We ran r2SCAN meta-GGA on Cs₄ThMo₄O₁₆ (space group P2/c) and found that its distance to the next valence band is 0.00 eV.

We ran r2SCAN meta-GGA on Fe₄Pt₅ (space group I4/mmm) and found that its formation energy is -0.2 eV/atom.

When Zr₅GaSb₂ (space group I4/mcm) is calculated with r2SCAN meta-GGA, the absorption of a small sphere in water (400 to 700 nm) is 17 μm²/μm³ and the absorption of a small sphere in water (700 to 1350 nm) is 6.3 μm²/μm³.

We ran r²SCAN+rVV10 on C15H16Br2Cl2O4V (space group P2/c) and found that its field gradient Vzz (V) is 6.14 ×10²¹ V/m², its field gradient's asymmetry (V) is 0.76, its quadrupole coupling size (V) is 7.72 MHz, its highest NQR line (V) is 1.55 MHz, its field gradient Vzz (Br) is 35.2 ×10²¹ V/m² and its field gradient's asymmetry (Br) is 0.25.

When In(001) deposited on PtSn₂(111), coincidence cell 2 is calculated with r²SCAN+rVV10, the work of separation is 1.07 J/m², the shortest distance across is 2.88 Å and the contact potential is -0.196 eV.

We ran r²SCAN with HSE06 band edges on Mg on Na's site in RbNa2BO3 (space group Pmmn) (in the growth that favours it most) (remark: further charges may be stable) and found that its formation energy with Fermi level at valence band top (charge +1) is -2.43 eV.

When the (111) surface of Co7NiSi16 (space group Fm-3m) (ending in 4 Si over 4 Co and, on the other side, ending in 4 Si over Co3Ni) is calculated with r2SCAN meta-GGA, the mean surface energy is 1.66 J/m² and the mean tensile surface stress averaged over directions is 0.3 N/m.

When zinc silicate-II (at a pressure of 9 GPa) is calculated with r²SCAN+D3(BJ)-ATM (remark: without LO-TO splitting), the highest zone-center phonon is 979 cm-1.